DFT results

formula & symmetry & method & result \\
\hline
Cs6TlGaSb4 & P-1 & r²SCAN & ρ 4.24 g/cm3; decomposition energy (negative if stable) 27 meV atom⁻¹; cohesive energy E$_c$ 2.13 eV per atom \\
Mg5Al6O14 & P-1 & r²SCAN & ρ 3.60 g/cm3; decomposition energy (negative if stable) 43 meV atom⁻¹; cohesive energy E$_c$ 5.96 eV per atom \\
FH$_4$InNa$_2$O$_4$ & P4/nmm & HSE & ρ 2.709 g/cm3; average distance from each atom to its closest neighbor 1.360 Å; cell parameter a 7.875 Å; unit-cell parameter c 4.899 Å; F-site bond length averaged over the 4 nearest neighbours 1.727 Å \\
CdSSnTe & P2/m & r²SCAN & ρ 6.231 g/cm3; average distance from each atom to its closest neighbor 2.911 Å; cell parameter a 7.227 Å; lattice parameter b 4.207 Å; unit-cell parameter c 7.269 Å; lattice angle β of the conventional cell 109.5 ° \\